crystal  space group  case  functional  remark  result
tetragonal NaMgAs  #129  hole transport  r2SCAN+SOC  -  maximum power factor per unit relaxation time (PF/τ) at room temperature 17 ×10¹⁰ W/(m K² s); maximum power factor per unit relaxation time (PF/τ) at 600 K 40 ×10¹⁰ W/(m K² s); maximum power factor per unit relaxation time (PF/τ) at 900 K 59 ×10¹⁰ W/(m K² s)
orthorhombic Na2PdSe2  #36  conduction electrons  r2SCAN+SOC  The undoped crystal's own electrons and holes change the coefficient by 10 μV/K or more up to 10¹⁹ per cm³ at 900 K, and the second set's often at heavier doping and lower temperature too. Those values hang on the gap, and on giving electrons and holes the same relaxation time. r2SCAN usually makes a gap too narrow. HSE06 gives these bands a gap of 1.54 eV  maximum power factor per unit relaxation time (PF/τ) at room temperature 17 ×10¹⁰ W/(m K² s); maximum power factor per unit relaxation time (PF/τ) at 600 K 41 ×10¹⁰ W/(m K² s); maximum power factor per unit relaxation time (PF/τ) at 900 K 69 ×10¹⁰ W/(m K² s)
monoclinic Au2TeS  #8  hole transport  HSE06+SOC  -  (PF/τ)_max (600 K, abs(S) ≥ 100 μV/K) 26 ×10¹⁰ W/(m K² s)
B6P  R-3m  holes  HSE06+SOC  -  (PF/τ)_max (300 K, abs(S) ≥ 100 μV/K) 22 ×10¹⁰ W/(m K² s)
rhombohedral Sr6BiAl(BO3)6  #148  hole transport  r2SCAN+SOC  -  maximum power factor per unit relaxation time (PF/τ) at room temperature 9.2 ×10¹⁰ W/(m K² s); maximum power factor per unit relaxation time (PF/τ) at 600 K 9.0 ×10¹⁰ W/(m K² s); maximum power factor per unit relaxation time (PF/τ) at 900 K 7.3 ×10¹⁰ W/(m K² s)
monoclinic Ag2Ga2TeSe3  #5  hole transport  HSE06+SOC  -  (PF/τ)_max (300 K, abs(S) ≥ 100 μV/K) 4.9 ×10¹⁰ W/(m K² s)
trigonal Ba2Zn2O2TeSe  #156  hole transport  r2SCAN+SOC  -  maximum power factor per unit relaxation time (PF/τ) at room temperature 4.0 ×10¹⁰ W/(m K² s); maximum power factor per unit relaxation time (PF/τ) at 600 K 6.8 ×10¹⁰ W/(m K² s); maximum power factor per unit relaxation time (PF/τ) at 900 K 10 ×10¹⁰ W/(m K² s)
orthorhombic InAl2N3  #36  conduction electrons  HSE06+SOC  -  maximum power factor per unit relaxation time (PF/τ) at room temperature 2.1 ×10¹⁰ W/(m K² s); maximum power factor per unit relaxation time (PF/τ) at 600 K 5.9 ×10¹⁰ W/(m K² s); maximum power factor per unit relaxation time (PF/τ) at 900 K 11 ×10¹⁰ W/(m K² s)